DFT results

Si$_{0.5}$Ge$_{0.5}$/Si(001) heterojunction with N on an interfacial Ge or Si site, 1.69×10¹⁴ per cm² by r²SCAN (remark: another sort of site lies lower; the alloy is an ordered stand-in) => energy of segregation from the silicon interior to the interface -0.14 eV, segregation energy from bulk Si$_{0.5}$Ge$_{0.5}$ -0.27 eV, partitioning energy (bulk Si$_{0.5}$Ge$_{0.5}$ minus bulk Si) 0.13 eV, shift in band alignment of Si$_{0.5}$Ge$_{0.5}$ with respect to silicon 0.02 eV
C in place of Ge or Si at the interface of Ge on Si(111), 1.95×10¹⁴ per cm² by r²SCAN => energy of segregation from the silicon interior to the interface -0.03 eV, energy of segregation from the germanium interior to the interface -0.23 eV, transfer energy from bulk Si to bulk Ge 0.20 eV
As in place of Si at the interface of SiO2 on Si(111), graded model, 1.95×10¹⁴ per cm² by HSE06 (remark: a nearly equal site gives another shift; an idealized interface; this method failed its lab check) => energy of segregation from the silicon interior to the interface -0.01 eV
Be in place of Ga at the interface of InAs on GaSb(001), 1.33×10¹⁴ per cm² by HSE06 => segregation energy from bulk GaSb -0.04 eV